Calculated properties

Compound, Symmetry, Method, Remark, Result
BaAu4Al4 intermetallic, "I4/m, No. 87", r²SCAN, -, unit cell volume (18 atoms) 379.8 Å³
W3Si5C8, "P3m1, No. 156", GGA-PBEsol, -, volume of the unit cell (16 atoms) 180.1 Å³
ZnAl3 intermetallic, "C2/m, No. 12", BLYP, -, unit cell volume 139.2 Å³; number of atoms in the cell 8
HfGeS, "P4/nmm, No. 129", r²SCAN, -, unit cell volume (6 atoms) 104.2 Å³; volume per atom 17.37 Å³
Al5GaN5As, "P1, No. 1", r2SCAN+D4+SOC, -, conventional cell volume 144.7 Å³; number of atoms in the cell 12; volume per atom 12.06 Å³
Ge5C, "I-4m2, No. 119", GGA-PBE, -, volume of the unit cell 235.9 Å³; number of atoms in the cell 12
La3PbC, Pm-3m, GGA-PBEsol, -, unit cell volume (5 atoms) 137.9 Å³; volume per atom 27.59 Å³
K6AgAuO2 (potassium silver gold oxide), "P-6m2, No. 187", AM05, -, unit cell volume 316.9 Å³; number of atoms in the cell 10
TeO2Br2, P4/mmm, rev-vdW-DF2, -, cell volume 123.1 Å³; number of formula units Z 1
K3NiNp2O9, P3m1, r2SCAN+U, -, conventional cell volume (Z = 1) 211.1 Å³
Al2CTe, "R3m, No. 160", GGA-PBEsol, -, "unit-cell volume (hexagonal axes, 12 atoms) 227.7 Å³"
Ga4Cr2O9 (gallium chromium oxide), "P-3c1, No. 165", r²SCAN, -, conventional cell volume 290.1 Å³; number of atoms in the cell 30; volume per atom 9.670 Å³
NbAl2 intermetallic, "Fddd, No. 70", MACE-MPA-0 (machine-learned potential), -, conventional cell volume 403.5 Å³; number of atoms in the cell 24
LiCd2P2, I4/mmm, MACE-MPA-0 (machine-learned potential), -, volume of the conventional unit cell 207.4 Å³; number of atoms in the cell 10
TaW4SiB2, I4/mcm, GGA-PBE, -, cell volume V (Z = 4) 417.0 Å³
KTlPb2Br6 (potassium thallium lead bromide), "R3, No. 146", PET-MAD-S 1.6 (machine-learned potential), -, "volume of the unit cell (hexagonal axes, 30 atoms) 1156 Å³; volume per atom 38.54 Å³"
MoSnS2Se2, "C2/m, No. 12", vdW-DF3-opt2, -, unit cell volume 263.4 Å³; number of atoms in the cell 12
chalcopyrite CdGeP2, "I-42d, No. 122", GGA-PBEsol, -, unit cell volume (Z = 4) 353.6 Å³; volume per atom 22.10 Å³
La2SnSe (lanthanum tin selenide), "I41/amd, No. 141", r2SCAN+rVV10, -, unit cell volume 510.7 Å³; number of formula units Z 4
AgAl intermetallic, "R-3m, No. 166", MACE-MPA-0 (machine-learned potential), -, unit cell volume (hexagonal axes) 101.1 Å³; number of formula units Z 3
C34H42N6NiS4, "P-1, No. 2", r2SCAN+rVV10, doubtful: the cell isn't fully relaxed, unit-cell volume (Z = 1) 867.7 Å³; volume per atom 9.974 Å³
NbWSi4 (niobium tungsten silicide), "Cmmm, No. 65", PET-OMat-S (machine-learned potential), -, unit cell volume (12 atoms) 170.6 Å³
3R-NbS2, R3m, GFN1-xTB (tight binding), -, "cell volume V (hexagonal axes, 9 atoms) 143.0 Å³"
Cs2B2ZrO6, "R-3m, No. 166", optB88-vdW, doubtful: it relaxed to a cell whose proportions differ from the given one's by over 8%, "unit-cell volume (hexagonal axes, 33 atoms) 509.7 Å³; volume per atom 15.44 Å³"
KIn4, I4/mmm, HSE, -, unit-cell volume 302.5 Å³; number of atoms in the cell 10; volume per atom 30.25 Å³
Cd2AgAlTe4 (cadmium silver aluminum telluride), "I-42m, No. 121", DFT-LDA, -, cell volume (16 atoms) 493.9 Å³
NiSi (nickel silicide), "Pmmn, No. 59", SevenNet-l3i5 (machine-learned potential), doubtful: it relaxed to a cell whose proportions differ from the given one's by over 8%, volume of the unit cell (4 atoms) 46.65 Å³
CdHfN2, R-3m, PET-OMat-S (machine-learned potential), -, unit cell volume (hexagonal axes) 182.3 Å³; number of formula units Z 3
HfI2 (hafnium iodide), "Pmn21, No. 31", HSE, -, unit cell volume 419.5 Å³; number of formula units Z 4
Ti10Ge3As3, "P-62m, No. 189", r²SCAN, -, volume of the unit cell (Z = 1) 254.4 Å³
NaBiTc2O6, R32, HSE, -, cell volume (hexagonal axes) 351.0 Å³; number of formula units Z 3
Ta2NbGe2 (tantalum niobium germanide), "P4/mbm, No. 127", r²SCAN, -, unit cell volume (Z = 2) 165.9 Å³; volume per atom 16.59 Å³